First-principles data

BaC6 [No. 194]
functional: r2SCAN meta-GGA
line resistivity at 8 nm linewidth and 300 K (square cross-section, r2SCAN): 15.4 μΩ cm

Hf2ZrC3 [No. 164]
functional: r2SCAN meta-GGA
line resistivity at 8 nm linewidth and 300 K (square cross-section, r2SCAN): 51.9 μΩ cm